{"compound": "AuNiPdSn", "space_group": "P3m1", "method": "WC", "cell volume (Z = 1) [Å³]": 71.49, "volume per atom [Å³]": 17.87}
{"compound": "InCl", "space_group": "Cmcm", "method": "PBEsol", "cell volume (8 atoms) [Å³]": 220.4}
{"compound": "NiAuSn₈", "space_group": "C222", "method": "r2SCAN", "cell volume (20 atoms) [Å³]": 481.8}
{"compound": "Ni₄AgPdSn₈", "space_group": "C2/m", "method": "r2SCAN+rVV10", "cell volume (Z = 2) [Å³]": 536.4}
{"compound": "Ti₅Ge₃", "space_group": "P6₃/mcm", "method": "PBEsol", "cell volume [Å³]": 250.6, "number of formula units Z": 2, "volume per atom [Å³]": 15.66}
{"compound": "Cd6SeTe5", "space_group": "P3m1", "method": "Stillinger-Weber (force field)", "cell volume [Å³]": 394.5, "number of atoms in the cell": 12}
{"compound": "Ta₃Pt", "space_group": "Pm-3n", "method": "WC", "cell volume [Å³]": 135.8, "number of atoms in the cell": 8}
{"compound": "CoPtGeSi", "space_group": "P4mm", "method": "PBEsol", "cell volume [Å³]": 53.69, "number of formula units Z": 1}
{"compound": "Sn₄BiP₂", "space_group": "C2/m", "method": "MACE-MPA-0 (machine-learned potential)", "remark": "doubtful: it relaxed to a cell whose proportions differ from the given one's by over 8%", "cell volume (14 atoms) [Å³]": 363.6, "volume per atom [Å³]": 25.97}
{"compound": "La₂Ti₂O₇", "space_group": "C2/m", "method": "r2SCAN+rVV10", "cell volume [Å³]": 357.9, "number of formula units Z": 2}
{"compound": "SnO₂", "space_group": "Pnma", "method": "SevenNet-0 (machine-learned potential)", "cell volume [Å³]": 146.1, "number of atoms in the cell": 12, "volume per atom [Å³]": 12.17}
{"compound": "scheelite-type PbWO₄", "method": "r2SCANh", "cell volume [Å³]": 359.8, "number of atoms in the cell": 24}
{"compound": "double perovskite Ba₂GdNbO₆", "space_group": "I4/m", "method": "r2SCAN", "cell volume [Å³]": 307.4, "number of formula units Z": 2}
{"compound": "Rb4LiGaO4", "space_group": "I222", "method": "r2SCAN", "cell volume [Å³]": 367.4, "number of atoms in the cell": 20}
{"compound": "AuThTe", "space_group": "P4/nmm", "method": "r2SCAN+rVV10", "cell volume (6 atoms) [Å³]": 163.5}
{"compound": "CdLaSn", "space_group": "P63/mmc", "method": "OFR2", "cell volume [Å³]": 162.4, "number of atoms in the cell": 6}
{"compound": "Mg₃S₂Se", "space_group": "P31m", "method": "PET-OMat-S (machine-learned potential)", "cell volume [Å³]": 291.6, "number of atoms in the cell": 12, "volume per atom [Å³]": 24.30}
{"compound": "C54 TiSi₂", "space_group": "Fddd", "method": "r2SCAN", "cell volume (Z = 8) [Å³]": 335.2}
{"compound": "ZrTiHf₂O₈", "space_group": "Immm", "method": "WC", "cell volume [Å³]": 287.8, "number of formula units Z": 2}
{"compound": "KAgBr₃", "space_group": "R3c", "method": "PBE", "cell volume (hexagonal axes, 30 atoms) [Å³]": 932.7, "volume per atom [Å³]": 31.09}
{"compound": "LiPo₄Te₃", "space_group": "Pbam", "method": "r2SCAN+rVV10", "cell volume (Z = 4) [Å³]": 1068, "volume per atom [Å³]": 33.38}
{"compound": "beta-Mg₂P₂O₇", "method": "MACE-MPA-0 (machine-learned potential)", "cell volume (22 atoms) [Å³]": 242.0}
{"compound": "Sr2SnSe4", "space_group": "P21/m", "method": "r2SCAN+rVV10", "cell volume [Å³]": 417.5, "number of atoms in the cell": 14, "volume per atom [Å³]": 29.82}
{"compound": "Tl₂CdSnCl₆", "space_group": "R-3", "method": "r2SCAN+rVV10", "cell volume (hexagonal axes, Z = 3) [Å³]": 868.5, "volume per atom [Å³]": 28.95}
{"compound": "Cd₂Zn₃S₂Se₃", "space_group": "R3m", "method": "r2SCAN", "cell volume (hexagonal axes) [Å³]": 712.2, "number of formula units Z": 3}
{"compound": "Ba₃SrBr₄I₄", "space_group": "I4mm", "method": "r2SCAN", "cell volume (24 atoms) [Å³]": 914.5}
{"compound": "GeN", "space_group": "P-1", "method": "r2SCAN", "cell volume [Å³]": 1095, "number of formula units Z": 40, "volume per atom [Å³]": 13.69}
{"compound": "KTaO₃", "space_group": "R-3", "method": "HSE06", "cell volume (hexagonal axes) [Å³]": 461.4, "number of atoms in the cell": 30}
{"compound": "BaSr₂Sn₃O₉", "space_group": "P4/mmm", "method": "PBEsol", "cell volume [Å³]": 204.4, "number of atoms in the cell": 15}
{"compound": "SnGe₅", "space_group": "P2₁/m", "method": "r2SCAN", "cell volume (Z = 2) [Å³]": 297.4}
{"compound": "BaGe", "space_group": "P2₁/c", "method": "r2SCAN", "cell volume [Å³]": 523.8, "number of formula units Z": 8}
{"compound": "Na₃Ru₄O₁₂", "space_group": "P1", "method": "r2SCAN", "cell volume [Å³]": 247.4, "number of formula units Z": 1, "volume per atom [Å³]": 13.02}